1. Si2N2O in Cmc21, F on O's site next to P on Si's site: DFT-HSE06 (remark: the host may rearrange around F_O(0)) binding energy (positive if they attract) (F_O(0) + P_Si(+1) → F_O–P_Si(+1)) 1.17 eV